DFT results

formula; space group; method; hydrostatic bulk modulus [GPa]
TiCuZn6; P4/mmm; r²SCAN; 112